First-principles data

Mg₈TiSn₇N₁₆ in Pmc2₁ by Meep, on r²SCAN with the gap of HSE06 → wire-grid polarisation extinction ratio for 193 nm light 39.9 dB, WGP transmittance at 193 nm 26 %